Al2Ru [Fddd] was studied in HSE06 + SOC, where its intrinsic a-axis thermopower at 300 K equals 919 μV/K, its intrinsic a-axis thermopower at 600 K equals 476 μV/K, its intrinsic a-axis thermopower at 900 K equals 327 μV/K, its thermopower S (undoped, b direction, 300 K) equals 681 μV/K, its thermopower S (undoped, b direction, 600 K) equals 294 μV/K and its thermopower S (undoped, b direction, 900 K) equals 172 μV/K.

Within r2SCAN + SOC, ZrLa2S5 [Pnma] is found to have a thermopower S (undoped, b direction, 900 K) of 44 μV/K and an intrinsic Seebeck coefficient along the c axis at 900 K of 145 μV/K.

BaLaAgTe2S [Cmcm] was studied in r2SCAN + SOC, where its undoped Seebeck coefficient at 600 K equals -120 μV/K and its undoped Seebeck coefficient at 900 K equals -113 μV/K.

BiBa2O4 [P1] was studied in r2SCAN + SOC (remark: The undoped crystal's own electrons and holes change the coefficient by 10 μV/K or more up to 10¹⁹ per cm³ at 300 K, up to 10²⁰ at 600 K and up to 10²⁰ at 900 K, and the second set's often at heavier doping and lower temperature too. Those values, of which some even have their sign reversed, hang on the gap, and on giving electrons and holes the same relaxation time. r2SCAN usually makes a gap too narrow. HSE06 gives these bands a gap of 0.59 eV), where its 300 K undoped thermopower along the axis of third-highest σ equals -70 μV/K, its 600 K undoped thermopower along the axis of third-highest σ equals 63 μV/K and its 900 K undoped thermopower along the axis of third-highest σ equals 125 μV/K.

orthorhombic SiAs2 was studied in HSE06 + SOC, where its intrinsic a-axis thermopower at 900 K equals 438 μV/K and its intrinsic Seebeck coefficient along the c axis at 900 K equals -624 μV/K.

Within r2SCAN + SOC, Nb3PbS6 [P63/mcm] (remark: The undoped crystal's own electrons and holes change the coefficient by 10 μV/K or more up to 10²¹ per cm³ at 300 K, up to 10²¹ at 600 K and up to 10²¹ at 900 K, and the second set's often at heavier doping and lower temperature too. Those values hang on the overlap, and on giving electrons and holes the same relaxation time. r2SCAN can close a real gap. HSE06 gives these bands no gap) is found to have an intrinsic a-axis thermopower at 300 K of 14 μV/K, an intrinsic a-axis thermopower at 600 K of 29 μV/K, an intrinsic a-axis thermopower at 900 K of 40 μV/K, an intrinsic Seebeck coefficient along the c axis at 300 K of 16 μV/K, an intrinsic Seebeck coefficient along the c axis at 600 K of 33 μV/K and an intrinsic Seebeck coefficient along the c axis at 900 K of 57 μV/K.

Within r2SCAN + SOC, Pd3TlO4 [Fm-3m] (remark: The undoped crystal's own electrons and holes change the coefficient by 10 μV/K or more up to 10¹⁸ per cm³ at 900 K, and the second set's often at heavier doping and lower temperature too. Those values hang on the gap, and on giving electrons and holes the same relaxation time. r2SCAN usually makes a gap too narrow. HSE06 gives these bands a gap of 1.96 eV) is found to have an undoped Seebeck coefficient at 900 K of -55 μV/K.

Within r2SCAN + SOC, ordered Ga0.8Al0.2Sb [R3m] (remark: The undoped crystal's own electrons and holes change the coefficient by 10 μV/K or more up to 10¹⁸ per cm³ at 600 K and up to 10¹⁹ at 900 K, and the second set's often at heavier doping and lower temperature too. Those values, of which some even have their sign reversed, hang on the gap, and on giving electrons and holes the same relaxation time. r2SCAN usually makes a gap too narrow. HSE06 gives these bands a gap of 0.76 eV) is found to have an intrinsic a-axis thermopower at 300 K of -512 μV/K, an intrinsic a-axis thermopower at 600 K of -292 μV/K, an intrinsic a-axis thermopower at 900 K of -231 μV/K, an intrinsic Seebeck coefficient along the c axis at 300 K of -477 μV/K, an intrinsic Seebeck coefficient along the c axis at 600 K of -199 μV/K and an intrinsic Seebeck coefficient along the c axis at 900 K of -158 μV/K.

Within HSE06 + SOC, ordered CdTe0.75Se0.25 [Pmm2] is found to have an undoped Seebeck coefficient at 600 K of -680 μV/K and an undoped Seebeck coefficient at 900 K of -452 μV/K.

SnZnAs2 [P-4m2] was studied in HSE06 + SOC, where its intrinsic a-axis thermopower at 300 K equals -519 μV/K, its intrinsic a-axis thermopower at 600 K equals -298 μV/K, its intrinsic a-axis thermopower at 900 K equals -211 μV/K, its intrinsic Seebeck coefficient along the c axis at 300 K equals -537 μV/K, its intrinsic Seebeck coefficient along the c axis at 600 K equals -277 μV/K and its intrinsic Seebeck coefficient along the c axis at 900 K equals -177 μV/K.

Within HSE06, SmN [Fm-3m] is found to have an undoped Seebeck coefficient at 600 K of -223 μV/K and an undoped Seebeck coefficient at 900 K of -141 μV/K.

BiSb3Te6 [Cm] was studied in HSE06 + SOC, where its undoped Seebeck coefficient at 300 K equals 32 μV/K, its undoped Seebeck coefficient at 600 K equals 39 μV/K and its undoped Seebeck coefficient at 900 K equals 31 μV/K.

Y4N2Te2Se [C2/m] was studied in r2SCAN + SOC (remark: The undoped crystal's own electrons and holes change the coefficient by 10 μV/K or more up to 10¹⁸ per cm³ at 600 K and up to 10¹⁹ at 900 K, and the second set's often at heavier doping and lower temperature too. Those values hang on the gap, and on giving electrons and holes the same relaxation time. r2SCAN usually makes a gap too narrow. HSE06 gives these bands a gap of 1.05 eV), where its undoped Seebeck coefficient at 600 K equals 175 μV/K and its undoped Seebeck coefficient at 900 K equals 114 μV/K.

Within r2SCAN + SOC, KSb2 [C2/m] (remark: The undoped crystal's own electrons and holes change the coefficient by 10 μV/K or more up to 10¹⁹ per cm³ at 600 K and up to 10²⁰ at 900 K, and the second set's often at heavier doping and lower temperature too. Those values, of which some even have their sign reversed, hang on the gap, and on giving electrons and holes the same relaxation time. r2SCAN usually makes a gap too narrow. HSE06 gives these bands a gap of 0.64 eV) is found to have a 300 K undoped thermopower along the axis of third-highest σ of 123 μV/K, a 600 K undoped thermopower along the axis of third-highest σ of 127 μV/K and a 900 K undoped thermopower along the axis of third-highest σ of 98 μV/K.

Within r2SCAN + SOC, BiAgCa [P63mc] (remark: The undoped crystal's own electrons and holes change the coefficient by 10 μV/K or more up to 10²⁰ per cm³ at 300 K, up to 10²⁰ at 600 K and up to 10²⁰ at 900 K, and the second set's often at heavier doping and lower temperature too. Those values, of which some even have their sign reversed, hang on the overlap, and on giving electrons and holes the same relaxation time. r2SCAN can close a real gap. HSE06 gives these bands no gap) is found to have an undoped Seebeck coefficient at 300 K of -44 μV/K, an undoped Seebeck coefficient at 600 K of -62 μV/K and an undoped Seebeck coefficient at 900 K of -71 μV/K.

V2PdO6 [C2/c] was studied in r2SCAN + SOC (remark: The undoped crystal's own electrons and holes change the coefficient by 10 μV/K or more up to 10¹⁸ per cm³ at 600 K and up to 10¹⁹ at 900 K, and the second set's often at heavier doping and lower temperature too. Those values hang on the gap, and on giving electrons and holes the same relaxation time. r2SCAN usually makes a gap too narrow. HSE06 gives these bands a gap of 1.99 eV), where its undoped Seebeck coefficient at 600 K equals 214 μV/K and its undoped Seebeck coefficient at 900 K equals 196 μV/K.

Within HSE06 + SOC, ordered Hg0.5Zn0.5Se [P-4m2] is found to have an undoped Seebeck coefficient at 600 K of -524 μV/K and an undoped Seebeck coefficient at 900 K of -348 μV/K.

Within r2SCAN + SOC, KCd4As3 [R-3m] (remark: The undoped crystal's own electrons and holes change the coefficient by 10 μV/K or more up to 10¹⁹ per cm³ at 300 K, up to 10²⁰ at 600 K and up to 10²⁰ at 900 K, and the second set's often at heavier doping and lower temperature too. Those values, of which some even have their sign reversed, hang on the gap, and on giving electrons and holes the same relaxation time. r2SCAN usually makes a gap too narrow) is found to have an undoped Seebeck coefficient at 300 K of -103 μV/K, an undoped Seebeck coefficient at 600 K of -84 μV/K and an undoped Seebeck coefficient at 900 K of -73 μV/K.

Within r2SCAN + SOC, SrSnSeS [Pmm2] (remark: The undoped crystal's own electrons and holes change the coefficient by 10 μV/K or more up to 10¹⁸ per cm³ at 600 K and up to 10¹⁹ at 900 K, and the second set's often at heavier doping and lower temperature too. Those values hang on the gap, and on giving electrons and holes the same relaxation time. r2SCAN usually makes a gap too narrow. HSE06 gives these bands a gap of 0.47 eV) is found to have an undoped Seebeck coefficient at 300 K of 133 μV/K, an undoped Seebeck coefficient at 600 K of 100 μV/K and an undoped Seebeck coefficient at 900 K of 87 μV/K.

Within HSE06 + SOC, BiIn2S4 [Imma] is found to have an undoped Seebeck coefficient at 300 K of -5 μV/K, an undoped Seebeck coefficient at 600 K of -8 μV/K and an undoped Seebeck coefficient at 900 K of -11 μV/K.

CdCu2SiTe2S2 [C2] was studied in HSE06 + SOC, where its intrinsic Seebeck coefficient along the direction of highest electrical conductivity at 900 K equals -470 μV/K, its intrinsic Seebeck coefficient along the second most conductive axis at 900 K equals -348 μV/K and its 900 K undoped thermopower along the axis of third-highest σ equals -657 μV/K.

Within r2SCAN + SOC, VCu3TeS3 [R3m] (remark: The undoped crystal's own electrons and holes change the coefficient by 10 μV/K or more up to 10¹⁸ per cm³ at 900 K, and the second set's often at heavier doping and lower temperature too. Those values hang on the gap, and on giving electrons and holes the same relaxation time. r2SCAN usually makes a gap too narrow. HSE06 gives these bands a gap of 1.56 eV) is found to have an undoped Seebeck coefficient at 600 K of 488 μV/K and an undoped Seebeck coefficient at 900 K of 393 μV/K.

Within HSE06 + SOC, Ga5P3Se3 [Pmm2] is found to have an undoped Seebeck coefficient at 900 K of -508 μV/K.

MoSeS [P-3m1] was studied in HSE06 + SOC, where its undoped Seebeck coefficient at 900 K equals -130 μV/K.